First-principles data

ordered LaIn0.25Al0.75 (space group #166); r2SCAN; unscreened plasma energy of free electrons 3.10 eV; least unscreened plasma energy over polarisations 2.99 eV; lowest plasmon 11.84 eV; plasmonic quality −ε1/ε2 at 633 nm 0.19; sunlight absorbed by an opaque piece 38 %; daylight through a 10 nm film 18 %
BaTi2O5(100) (space group #12), O-terminated, with Ba beneath and, on the other side, O-terminated, with TiO beneath; r2SCAN; mean surface energy 0.94 J/m²; filled surface states above valence top 0.26 eV; mean tensile surface stress averaged over directions 2.0 N/m